{"compound": "C₁₂H₉BrO", "space_group": "Cc", "method": "hybrid DFT (HSE06)", "calculated bandgap energy [eV]": 4.36}
{"compound": "chalcopyrite CdGeAs₂", "method": "rVV10", "enthalpy of formation [eV/atom]": -0.07, "measured": "formation enthalpy -64.8 kJ/mol"}
{"compound": "SnHgTl₂Se₄", "space_group": "I-42m", "method": "r2SCAN with spin–orbit coupling", "remark": "The undoped crystal's own electrons and holes change the coefficient by 10 μV/K or more up to 10¹⁹ per cm³ at 900 K, and the second set's often at heavier doping and lower temperature too. Those values hang on the gap, and on giving electrons and holes the same relaxation time. r2SCAN usually makes a gap too narrow. HSE06 gives these bands a gap of 0.91 eV", "undoped a-axis Seebeck coefficient at 600 K [μV/K]": -13, "undoped a-axis Seebeck coefficient at 900 K [μV/K]": -41, "undoped c-axis Seebeck coefficient at 600 K [μV/K]": -494, "undoped c-axis Seebeck coefficient at 900 K [μV/K]": -377}
{"compound": "CdHgSeS", "space_group": "R3m", "system": "La_Hg center", "method": "hybrid DFT (HSE06)", "(+1/0) defect level above the top of the valence band [eV]": 0.69, "(+1/0) defect level below the bottom of the conduction band [eV]": 0.00}